Task: estimate the optB88-vdW result for intermetallic LaV2Al20 (space group Fd-3m).
Answer: volume of the unit cell 3121 Å³, number of atoms in the cell 184 and volume per atom 16.96 Å³

Q: What does SevenNet-0 (machine-learned potential) give for Ca2SnSe2S2 (space group Pbam)?
A: The volume of the unit cell (14 atoms) is 353.2 Å³.

Task: estimate the DFT-PBEsol result for intermetallic Ir3Sn (space group Pm-3m).
Answer: volume of the unit cell (4 atoms) 60.99 Å³

Task: estimate the r2SCAN+D4 result for yttrium dioxycarbonate (space group Cmcm).
Answer: volume of the unit cell (Z = 4) 385.3 Å³

Task: estimate the r2SCAN+rVV10 result for LaGaTe3 (space group P-1).
Answer: volume of the unit cell 2518 Å³, number of formula units Z 16 and volume per atom 31.47 Å³

Q: What does DFT-PBEsol give for the zirconium tungsten telluride ZrWTe8 (space group P422)?
A: The volume of the unit cell is 288.7 Å³, the number of formula units Z is 1 and the volume per atom is 28.87 Å³.

Task: estimate the WC result for zinc monoselenide (space group P42/mnm).
Answer: volume of the unit cell (Z = 4) 194.5 Å³

Q: What does r2SCAN+rVV10 give for C28H40Cl4N2Nb (space group P1)?
A: The volume of the unit cell is 720.8 Å³ and the number of formula units Z is 1.

Q: What does MACE-MPA-0 (machine-learned potential) give for Sn2C3Si3 (space group P3m1)?
A: The volume of the unit cell is 129.2 Å³, the number of atoms in the cell is 8 and the volume per atom is 16.15 Å³.

Task: estimate the DFT-PBEsol result for HfGeO4 (space group Cmmm).
Answer: volume of the unit cell (Z = 2) 131.1 Å³

Q: What does DFT-PBEsol give for the titanium platinum silicide TiPtSi (space group F-43m)?
A: The volume of the unit cell is 198.9 Å³ and the number of atoms in the cell is 12.

Q: What does hybrid DFT (HSE06) give for the indium gallium aluminum nitride In2Ga3Al3N8 (space group P3m1)?
A: The volume of the unit cell is 191.7 Å³ and the number of formula units Z is 1.

Q: What does SCAN give for cubic BaPbO3 (space group Pm-3m)?
A: The volume of the unit cell is 80.40 Å³, the number of formula units Z is 1 and the volume per atom is 16.08 Å³.

Q: What does SevenNet-0 (machine-learned potential) give for the hafnium tin arsenide Hf2SnAs3 (space group P-4m2)?
A: The volume of the unit cell (6 atoms) is 121.5 Å³ and the volume per atom is 20.25 Å³.

Q: What does DFT (LDA) give for K2Na2PBr (space group P4mm)?
A: The volume of the unit cell (6 atoms) is 168.5 Å³ and the volume per atom is 28.08 Å³.

Task: estimate the vdW-DF2 result for monoclinic sodium metathioantimonite.
Answer: volume of the unit cell 418.7 Å³ and number of formula units Z 4

Q: What does MACE-MPA-0 (machine-learned potential) give for ordered Ba0.5Ca0.5O (space group P4/mmm)?
A: The volume of the unit cell (4 atoms) is 73.80 Å³.

Q: What does PBEsol+D3 give for ordered Ba0.5Sr0.5O2 (space group I422)?
A: The volume of the unit cell is 176.2 Å³, the number of atoms in the cell is 12 and the volume per atom is 14.68 Å³.

Q: What does DFT (r2SCAN) give for the nickel platinum phosphide NiPtP6 (space group C2/m)?
A: The volume of the unit cell (32 atoms) is 509.4 Å³ and the volume per atom is 15.92 Å³.

Q: What does MACE-MPA-0+D3(BJ) (machine-learned potential) give for the lithium sodium tantalum oxide Li2NaTa3O9 (space group P-3m1)?
A: The volume of the unit cell is 186.6 Å³ and the number of atoms in the cell is 15.

Task: estimate the DFT (r2SCAN) result for beta-dimagnesium silicide.
Answer: volume of the unit cell (Z = 4) 254.6 Å³

Q: What does rMS-RPBEl give for Sc2BiGaO (space group P4/mmm)?
A: The volume of the unit cell is 100.2 Å³, the number of formula units Z is 1 and the volume per atom is 20.03 Å³.

Q: What does DFT (r2SCAN) give for intermetallic AgRhCo4Al6 (space group I4/mmm)?
A: The volume of the unit cell is 296.5 Å³ and the number of formula units Z is 2.

Q: What does SevenNet-0 (machine-learned potential) give for Sr4PbSeI2 (space group P2/m) (remark: doubtful: it relaxed to a cell whose proportions differ from the given one's by over 8%)?
A: The volume of the unit cell is 311.2 Å³, the number of atoms in the cell is 8 and the volume per atom is 38.91 Å³.

Q: What does DFT (LDA) give for hydrogen chloride (space group Pnma)?
A: The volume of the unit cell is 120.8 Å³, the number of formula units Z is 4 and the volume per atom is 15.10 Å³.

Task: estimate the DFT-PBE result for Cs2MgTiBr6 (space group P-3m1).
Answer: volume of the unit cell 346.2 Å³, number of formula units Z 1 and volume per atom 34.62 Å³

Q: What does DFT (r2SCAN) give for the zirconium titanium hafnium silicide Zr2Ti2Hf3Si5 (space group C2)?
A: The volume of the unit cell (24 atoms) is 422.9 Å³.

Q: What does r2SCAN+U give for cubic Mn3B7O13I boracite?
A: The volume of the unit cell (Z = 8) is 1870 Å³.

Task: estimate the WC result for copper silver sulfide (space group Cmcm) (remark: doubtful: it relaxed to a cell whose proportions differ from the given one's by over 8%).
Answer: volume of the unit cell 205.4 Å³, number of formula units Z 4 and volume per atom 17.12 Å³

Task: estimate the MS-PBEl result for NbIr4Al (space group F-43m).
Answer: volume of the unit cell 375.4 Å³ and number of formula units Z 4

Q: What does r2SCAN+SOC give for Ga2S2Se (space group Cc)?
A: The volume of the unit cell (Z = 4) is 466.1 Å³ and the volume per atom is 23.31 Å³.

Task: estimate the DFT (r2SCAN) result for the cobalt gallium tin telluride CoGaSn2Te (space group P4/mmm).
Answer: volume of the unit cell 114.9 Å³ and number of formula units Z 1